Computed values

* Mg2TeSe in R3m, #160, 300 K: r2SCAN+rVV10 lattice thermal conductivity κ_L of an individual 100 nm crystallite along the a axis 7.0 W m-1 K-1, lattice thermal conductivity κ_L of an individual 100 nm crystallite along the b axis 7.0 W m-1 K-1, c-axis lattice thermal conductivity of a single 100 nm grain 4.7 W m-1 K-1
* ThP2S6 in P4_2/m, #84, 600 K: r2SCAN+rVV10 lattice thermal conductivity κ_L of an individual 100 nm crystallite along the a axis 0.66 W m-1 K-1, lattice thermal conductivity κ_L of an individual 100 nm crystallite along the b axis 0.66 W m-1 K-1, c-axis lattice thermal conductivity of a single 100 nm grain 0.91 W m-1 K-1
* MgTe in P42/mnm, at 300 K: r2SCAN+rVV10 lattice thermal conductivity κ_L of an individual 100 nm crystallite along the a axis 2.7 W m-1 K-1, lattice thermal conductivity κ_L of an individual 100 nm crystallite along the b axis 2.7 W m-1 K-1, c-axis lattice thermal conductivity of a single 100 nm grain 3.6 W m-1 K-1
* BiMgRuO6 (bismuth magnesium ruthenium oxide) in P-31c, #163, 300 K: DFT-r2SCAN lattice thermal conductivity κ_L of an individual 100 nm crystallite along the a axis 3.8 W m-1 K-1, lattice thermal conductivity κ_L of an individual 100 nm crystallite along the b axis 3.8 W m-1 K-1, c-axis lattice thermal conductivity of a single 100 nm grain 2.0 W m-1 K-1
* GdScO3 (gadolinium scandium oxide) in R-3, #148, 300 K: DFT-r2SCAN lattice thermal conductivity κ_L of an individual 100 nm crystallite along the a axis 4.0 W m-1 K-1, lattice thermal conductivity κ_L of an individual 100 nm crystallite along the b axis 4.0 W m-1 K-1, c-axis lattice thermal conductivity of a single 100 nm grain 3.6 W m-1 K-1
* Mg4Te3S in Pmn2_1, #31, 300 K: r2SCAN+rVV10 lattice thermal conductivity κ_L of an individual 100 nm crystallite along the a axis 3.1 W m-1 K-1, lattice thermal conductivity κ_L of an individual 100 nm crystallite along the b axis 2.7 W m-1 K-1, c-axis lattice thermal conductivity of a single 100 nm grain 3.4 W m-1 K-1
* Rb2MgFeH6 (rubidium magnesium iron hydride) in P-3m1, #164, 300 K: DFT-r2SCAN lattice thermal conductivity κ_L of an individual 100 nm crystallite along the a axis 1.9 W m-1 K-1, lattice thermal conductivity κ_L of an individual 100 nm crystallite along the b axis 1.9 W m-1 K-1, c-axis lattice thermal conductivity of a single 100 nm grain 14 W m-1 K-1
* Ba2Zn2Ga2Cr7Sn2O22 in P-3m1, #164, 300 K: r2SCAN+U (remark: metallic, and in good metals electrons carry most of the heat; the lattice part leaves out scattering by electrons, so may be too high) lattice thermal conductivity κ_L of an individual 100 nm crystallite along the a axis 4.9 W m-1 K-1, lattice thermal conductivity κ_L of an individual 100 nm crystallite along the b axis 4.9 W m-1 K-1, c-axis lattice thermal conductivity of a single 100 nm grain 1.8 W m-1 K-1
* chalcopyrite ZnGeSb2 in I-42d, #122, 600 K: r2SCAN+rVV10 lattice thermal conductivity κ_L of an individual 100 nm crystallite along the a axis 3.8 W m-1 K-1, lattice thermal conductivity κ_L of an individual 100 nm crystallite along the b axis 3.8 W m-1 K-1, c-axis lattice thermal conductivity of a single 100 nm grain 3.5 W m-1 K-1
* BaErCuSe3 in Cmcm, at 600 K: r2SCAN+rVV10 lattice thermal conductivity κ_L of an individual 100 nm crystallite along the a axis 1.5 W m-1 K-1, lattice thermal conductivity κ_L of an individual 100 nm crystallite along the b axis 0.64 W m-1 K-1, c-axis lattice thermal conductivity of a single 100 nm grain 0.83 W m-1 K-1
* NiO2 (nickel oxide) in P6_3mc, #186, 300 K: r2SCAN+U+rVV10 lattice thermal conductivity κ_L of an individual 100 nm crystallite along the a axis 140 W m-1 K-1, lattice thermal conductivity κ_L of an individual 100 nm crystallite along the b axis 140 W m-1 K-1, c-axis lattice thermal conductivity of a single 100 nm grain 1.7 W m-1 K-1
* Li2WO4-IV in C2/c, #15, 300 K: DFT-r2SCAN lattice thermal conductivity κ_L of an individual 100 nm crystallite along the a axis 3.0 W m-1 K-1, lattice thermal conductivity κ_L of an individual 100 nm crystallite along the b axis 2.5 W m-1 K-1, c-axis lattice thermal conductivity of a single 100 nm grain 4.6 W m-1 K-1
* MgZn2S3 (magnesium zinc sulfide) in Imm2, #44, 300 K: DFT-r2SCAN lattice thermal conductivity κ_L of an individual 100 nm crystallite along the a axis 8.2 W m-1 K-1, lattice thermal conductivity κ_L of an individual 100 nm crystallite along the b axis 5.7 W m-1 K-1, c-axis lattice thermal conductivity of a single 100 nm grain 5.9 W m-1 K-1
* Ba2PO3N in Pnma, #62, 300 K: DFT-r2SCAN lattice thermal conductivity κ_L of an individual 100 nm crystallite along the a axis 1.1 W m-1 K-1, lattice thermal conductivity κ_L of an individual 100 nm crystallite along the b axis 1.2 W m-1 K-1, c-axis lattice thermal conductivity of a single 100 nm grain 0.92 W m-1 K-1
* ε-Ag2V4O11, 300 K: DFT-r2SCAN lattice thermal conductivity κ_L of an individual 100 nm crystallite along the a axis 1.0 W m-1 K-1, lattice thermal conductivity κ_L of an individual 100 nm crystallite along the b axis 2.9 W m-1 K-1, c-axis lattice thermal conductivity of a single 100 nm grain 1.0 W m-1 K-1
* CaLa2PtO6 (calcium lanthanum platinum oxide) in P2_1/c, #14, 600 K: DFT-r2SCAN lattice thermal conductivity κ_L of an individual 100 nm crystallite along the a axis 1.6 W m-1 K-1, lattice thermal conductivity κ_L of an individual 100 nm crystallite along the b axis 1.5 W m-1 K-1, c-axis lattice thermal conductivity of a single 100 nm grain 1.6 W m-1 K-1
* CaCu2O4 (calcium copper oxide) in Pmna, #53, 300 K: DFT-r2SCAN lattice thermal conductivity κ_L of an individual 100 nm crystallite along the a axis 9.0 W m-1 K-1, lattice thermal conductivity κ_L of an individual 100 nm crystallite along the b axis 2.9 W m-1 K-1, c-axis lattice thermal conductivity of a single 100 nm grain 6.8 W m-1 K-1
* Zn2SiO4-II, 600 K: DFT-r2SCAN lattice thermal conductivity κ_L of an individual 100 nm crystallite along the a axis 3.6 W m-1 K-1, lattice thermal conductivity κ_L of an individual 100 nm crystallite along the b axis 3.6 W m-1 K-1, c-axis lattice thermal conductivity of a single 100 nm grain 3.4 W m-1 K-1
* SrMgVF6 in P-31c, at 300 K: r2SCAN+U lattice thermal conductivity κ_L of an individual 100 nm crystallite along the a axis 3.2 W m-1 K-1, lattice thermal conductivity κ_L of an individual 100 nm crystallite along the b axis 3.2 W m-1 K-1, c-axis lattice thermal conductivity of a single 100 nm grain 2.8 W m-1 K-1
* Sr3MnN3 in Cmcm, at 600 K: DFT-r2SCAN lattice thermal conductivity κ_L of an individual 100 nm crystallite along the a axis 1.5 W m-1 K-1, lattice thermal conductivity κ_L of an individual 100 nm crystallite along the b axis 1.5 W m-1 K-1, c-axis lattice thermal conductivity of a single 100 nm grain 1.7 W m-1 K-1
* Ca3Si2P4 in P2_1/c, #14, 600 K: DFT-r2SCAN lattice thermal conductivity κ_L of an individual 100 nm crystallite along the a axis 2.4 W m-1 K-1, lattice thermal conductivity κ_L of an individual 100 nm crystallite along the b axis 2.2 W m-1 K-1, c-axis lattice thermal conductivity of a single 100 nm grain 2.7 W m-1 K-1
* FeGaIrO6 (iron gallium iridium oxide) in P-31c, #163, 600 K: r2SCAN+U lattice thermal conductivity κ_L of an individual 100 nm crystallite along the a axis 2.6 W m-1 K-1, lattice thermal conductivity κ_L of an individual 100 nm crystallite along the b axis 2.6 W m-1 K-1, c-axis lattice thermal conductivity of a single 100 nm grain 2.2 W m-1 K-1
* K3B6O10Br in R3m, #160, 600 K: DFT-r2SCAN lattice thermal conductivity κ_L of an individual 100 nm crystallite along the a axis 1.5 W m-1 K-1, lattice thermal conductivity κ_L of an individual 100 nm crystallite along the b axis 1.5 W m-1 K-1, c-axis lattice thermal conductivity of a single 100 nm grain 1.3 W m-1 K-1
* Ca2AlTiSi2O9F in P1, at 600 K: DFT-r2SCAN lattice thermal conductivity κ_L of an individual 100 nm crystallite along the a axis 2.6 W m-1 K-1, lattice thermal conductivity κ_L of an individual 100 nm crystallite along the b axis 2.4 W m-1 K-1, c-axis lattice thermal conductivity of a single 100 nm grain 1.7 W m-1 K-1